Computed values

MgH2F4 (space group Fdd2); r²SCAN+rVV10; crystal density 2.79 g cm⁻³; energy relative to competing phases 18 meV per atom; energy of cohesion 4.03 eV per atom
Hg2NBr (space group #160), at 2 GPa; hybrid DFT (HSE06); calculated bandgap energy 0.00 eV
SiGe3O8 (space group #71); PET-OMAD-S (machine-learned potential); bulk modulus B0 236 GPa
antifluorite Li2Se (space group Fm-3m); DFT (PBEsol); lattice parameter a 5.947 angstrom; crystal density 2.933 g cm⁻³; nearest-neighbor distance averaged over all atoms 2.575 angstrom; min. Se–1NN distance 2.575 angstrom; distance from Se to its farthest first-shell neighbor 2.575 angstrom; vs measured: a = 6.02 Å (anti-fluorite, 298 K), density = 2.83 g/cm³ (fluorite, X-ray)
Ca2In (space group Pnma); DFT (PBE); crystal density 3.33 g cm⁻³; energy of cohesion 2.42 eV per atom; total density of states (TDOS) at EF 0.78 per eV per atom
MgZn(OH)4 (space group #10); r²SCAN+rVV10; cell volume per atom 7.8 Å^3/atom
Ti3O4 (space group #139); DFT (r2SCAN); cell volume per atom 9.9 Å^3/atom
LuRu (space group #221); DFT (LDA); net magnetic moment μ 0.00 Bohr magnetons per atom
PdRhTe2 (10-10) surface (space group #164); learned potential, on a structure that it relaxed and DFT didn't; C adsorption energy from a machine-learned potential (structure relaxed with the same potential) 3.78 eV; ΔE_ads of CH3 (ML potential for both geometry optimisation and energy) 0.85 eV; adsorption energy difference E_ads(C) − E_ads(CH3) from MLIP relaxations 2.93 eV
Nb4Al2CN (space group #164); DFT (PBEsol); DOS near EF (about ±0.2 eV) 0.404 states/eV per atom; Hill shear modulus 99.19 GPa; Young's modulus (Voigt–Reuss–Hill average) 251.3 GPa; elastic tensor component C11 279.0 GPa; elastic tensor component C12 71.35 GPa; elastic tensor component C13 166.0 GPa
Al2VO4(PO4) (space group C2); DFT (r2SCAN); crystal density 2.25 g cm⁻³; energy relative to competing phases 31 meV per atom; energy of cohesion 5.99 eV per atom
KAuPo (space group #194); r²SCAN+rVV10; crystal density 7.59 g cm⁻³; energy relative to competing phases 3 meV per atom; energy of cohesion 2.98 eV per atom; total density of states (TDOS) at EF 0.05 per eV per atom
CsW3O9 (space group #191); DFT (r2SCAN); formation energy from the elements -2.40 eV per atom
Cs2NiI4 (space group #11); r²SCAN+rVV10 fit to orders; Curie-Weiss temperature from energy mapping -51 K
MoHfC2 (space group #164); DFT (PBEsol); Debye temperature (elastic) 559.4 K
Sb2Se3 (space group Pnma), sheet, 1 layer; PBE+D3(BJ); cleaving energy 0.55 J/m²